Calculated properties

BaAg6As2 (space group P4/mmm) by r2SCAN => Ba 5d projected DOS at the Fermi level (states/eV per Ba atom) 0.18, Ag 4d projected DOS at the Fermi level (states/eV per Ag atom) 0.049, As 4s projected DOS at the Fermi level (states/eV per As atom) 0.033, As 4p projected DOS at the Fermi level (states/eV per As atom) 0.46
MgHfWO6 (space group P42nm, #102) by r2SCAN => electron polaron coupling constant α 3.46, polaronic binding energy of a conduction electron 301 meV, polaron-renormalized electron effective mass 4.9 m₀, dimensionless Fröhlich hole–phonon coupling constant 3.31, polaron binding energy Ep (holes) 289 meV, polaron-renormalized hole effective mass 4.3 m₀
ZrAu2Zn2 (space group Cmcm, #63) by r2SCAN => absorptive part ε2 of the interband dielectric function averaged from 800 to 2500 nm 36
amorphous Ge30Sb18Te52 by r2SCAN+rVV10 (remark: a learned potential made the glass; this method failed its lab check; its conductivities tend to be low) => kAF (T = 300 K) 0.165 W/m-K, thermal diffusivity D at T = 300 K 0.132 mm²/s
Au3InSn (space group P21/m, #11) by r2SCAN => imaginary part of the dielectric constant due to interband transitions at 0.5 eV 118, imaginary part of the dielectric constant due to interband transitions at 0.75 eV 81, imaginary part of the dielectric constant due to interband transitions at 1 eV 52, imaginary part of the dielectric constant due to interband transitions at 1.25 eV 37, imaginary part of the dielectric constant due to interband transitions at 1.5 eV 28, imaginary part of the dielectric constant due to interband transitions at 2 eV 18
In2S3 (space group Immm) by r2SCAN+rVV10 => formation enthalpy -0.69 eV/atom; vs experimental value: In2S3 (I41/amd): formation enthalpy -355.6 kJ/mol (298 K)
EuGa2Al2 (space group I4/mmm, #139), (100) surface plane, film 4.2 angstroms in thickness by HSE06 => work function 4.00 eV
Sr2W2N5 (space group C2/m, #12) by r2SCAN => bulk modulus B0 114 GPa
Cu2B2Se3S (space group C2, #5) by r2SCAN+SOC => undoped Seebeck coefficient α at 900 K (scattering rate ∝ DOS) -504 μV K⁻¹
tetragonal TiAl (001) on a cubic TiW (100) [bcc (100)] substrate by r2SCAN+rVV10 => work per unit area to separate the interface into two free surfaces 3.94 J m⁻², minimum interfacial distance 2.59 Å, junction contact potential 0.830 eV
Ag2ZnGeTe4 (space group I-4, #82) by AMSET without the carriers' screening of phonons (r2SCAN's bands fitted to HSE06's, with spin-orbit coupling) => electron drift mobility μ computed using AMSET at a carrier density of 10¹⁹ cm⁻³ and 300 K 198 cm2/V·s
Sr3Cu2IrO9 (space group P-3m1, #164) by r2SCAN => electric field gradient Vzz at Cu -1.55 ×10²¹ V/m², Cu quadrupolar asymmetry parameter ηQ 0.00, Cu NQCC (absolute value) 8.25 MHz, position of the highest-frequency peak in the copper NQR spectrum 4.12 MHz